Computed values

compound, symmetry, case, method, remark, result
HfZrN2, C2/m, -, r²SCAN, -, lattice constant a 12.19 Å; lattice constant b 3.161 Å; lattice constant c 5.477 Å; density 10.48 g/cm³; mean distance to the nearest neighbour 2.263 Å; β of the conventional cell 116.7 °
Y3Ir2PtIn3, P-62m, -, r²SCAN, "metallic, and in good metals electrons carry most of the heat", bulk over shear modulus 3.29; longitudinal sound speed 4.00 km/s; transverse sound speed 1.86 km/s; mean sound speed 2.09 km/s; Debye temperature 225 K; minimum lattice thermal conductivity 0.56 W/(m K)
MgPd6In8, R-3, -, r²SCAN, -, states at the Fermi level per eV per atom of its element (Pd 4d) 0.16; states at the Fermi level per eV per atom of its element (In 5s) 0.053; states at the Fermi level per eV per atom of its element (In 5p) 0.28
YRuIn, P-62m, -, r²SCAN, -, plasma frequency 2.88 eV; rms Fermi velocity 2.77 ×10⁵ m/s; resistivity times mean free path 18.3 ×10⁻¹⁶ Ω m²; lowest plasma frequency 2.62 eV; highest plasma frequency 3.01 eV; resistivity times mean free path along best axis 18.1 ×10⁻¹⁶ Ω m²
La2IrPd, P21/m, -, r²SCAN, -, nearest neighbours (La–Ir) 2.93 Å; nearest neighbours (Ir–Pd) 2.97 Å
Ga4Zr3O12, C2/m, temperature: 300, Boltzmann equation in r2SCAN, -, "mean lattice thermal conductivity at 300 K by the Boltzmann equation in r2SCAN 6.73 W/(m K); lattice thermal conductivity in r2SCAN at 300 K in the worst direction 4.30 W/(m K); ratio of the best direction's lattice thermal conductivity to the worst's at 300 K by the Boltzmann equation in r2SCAN 2.26; mean width of the phonons, as a share of their frequency, at 300 K by the Boltzmann equation in r2SCAN 2.18 %; share of the lattice thermal conductivity that is tunnelling between modes at 300 K by the Boltzmann equation in r2SCAN 7.44 %"
BaZnOTe, P3m1, -, r2SCAN+rVV10, -, field gradient Vzz (Ba) 18.7 ×10²¹ V/m²; field gradient's asymmetry (Ba) 0.00; quadrupole coupling size (Ba) 107 MHz; highest NQR line (Ba) 53.4 MHz; field gradient Vzz (Zn) -7.45 ×10²¹ V/m²; field gradient's asymmetry (Zn) 0.00
Sr6As3O2, I4/mmm, -, r2SCAN+rVV10, -, interband ε2 (3 eV) 1.9; interband ε2 (5 eV) 6.8
TaV2Pt, P42/mmc, -, r²SCAN, -, colour CIELAB (L*) 84; colour CIELAB (a*) -1; colour CIELAB (b*) 2; colour CIELAB (C*) 2
La2NiRh4P3, P-4m2, -, r²SCAN, -, "electrons per atom (filled shells, Rh 4d) 8.3; band centre from the Fermi level (filled shells, Rh 4d) -3.21 eV; electrons per atom (filled shells, P 3p) 3.5; band centre from the Fermi level (filled shells, P 3p) -4.56 eV"
Al4SiC4, P63mc, "titanium dopant on an aluminum site (TiAl), on the 2b lattice site, (x, y, z) = (1/3, 2/3, 0.08)", HSE, further charges may be stable, transition level above valence band (+1/0) 1.91 eV; transition level below conduction band (+1/0) 0.02 eV
CsZrBS4, P21/m, -, r²SCAN, -, formation energy -1.33 eV/atom
Zn(0001)/ML HfSe2, -, -, r2SCAN+rVV10, -, unrelaxed work of separation 0.527 J/m²; spacing 3.03 Å; work function of the contact 4.23 eV; change of vacuum level on adding the sheet 0.657 eV
Ba2Rh4Si5, Cmcm, -, r²SCAN, -, nearest neighbours (Rh–Si) 2.33 Å; nearest neighbours (Ba–Si) 3.31 Å
CrVS4, P-6m2, at 300 K, r2SCAN+rVV10, -, cubic forces at classical thermal displacements percent of harmonic 13; four phonon percent of heat carrying phonons scattering 3; tunnelling percent of conductivity 0.00
MnTi3O8, P63mc, -, r2SCAN+U, -, mean Bader charge (Mn) 2.03 e; mean Bader charge (Ti) 2.36 e; mean Bader charge (O) -1.14 e